CuZn2As2O8 (P-1) / GGA-PBEsol / cell volume V (13 atoms) 156.5 Å³
ZrTiSi2 (Amm2) / optB88-vdW / cell volume V 132.6 Å³ / number of formula units Z 2 / volume per atom 16.57 Å³
As2Te3 (Pnn2) / r²SCAN+rVV10 / cell volume V (20 atoms) 614.6 Å³
InAl3As3P (P3m1) / PET-OMat-S (machine-learned potential) / cell volume V 193.7 Å³ / number of formula units Z 1
WV2O6 (P42/mnm) / GGA-PBEsol / cell volume V 184.3 Å³ / number of atoms in the cell 18
Co9B (Cmcm) / r²SCAN / cell volume V 414.8 Å³ / number of formula units Z 4
Hg2Cd2SeSTe2 (Pmm2) / Stillinger-Weber (force field) / cell volume V (16 atoms) 478.3 Å³
NiHf2Te2 (P63/mmc) / r²SCAN+rVV10 / cell volume V 248.0 Å³ / number of atoms in the cell 10
Mo2Mn4Ga3C3 (Cmcm) / r²SCAN / cell volume V 590.9 Å³ / number of formula units Z 4
GeS2 (Pa-3) / PBE+D3(BJ) / cell volume V (Z = 4) 212.1 Å³
NaGaSnN2 (P63mc) / HSE / cell volume V (Z = 2) 144.2 Å³
Mo2SeTe3 (P-6m2) / rev-vdW-DF2 / cell volume V 288.8 Å³ / number of formula units Z 2 / volume per atom 24.07 Å³